Simulation summary

## β-TeO3
PBE results
total spin moment per formula unit: 0.00 μB

## RhCrV4 (space group P-4m2)
r2SCAN results
magnetic moment per formula unit: 0.00 μB

## Na3Sr2VO6 (space group Fddd)
PBE+U results
total spin moment: 0.00 μB/formula unit

## Sr2PdAs2 (space group Immm)
r2SCAN results
total spin moment: 0.00 μB/formula unit

## Au2MnLi (space group Fm-3m)
LDA results
remark: another spin order may be lower
total spin moment: 3.94 μB/formula unit

## LiCuO2 (space group P21/m)
r2SCAN+U results
magnetic moment: 0.00 μB/formula unit

## CsCl-type FeSi
PBE results
magnetic moment: 0.00 μB per formula unit

## Mn4PbBa3O12 (space group P-3m1)
PBEsol+U results
remark: not the ground state
net magnetic moment: 12.0 μB per formula unit